Ni7In3 in C2/m, (100) surface, 6.5 Å film by PBEsol+DMFT → electronic heat capacity coefficient γ 64.56 mJ/(mol K²)
AgNi2InSb in P3m1, no. 156, keeping the CoNi2InSb lattice by PBEsol+DMFT → electronic heat capacity coefficient γ 4.300 mJ/(mol K²)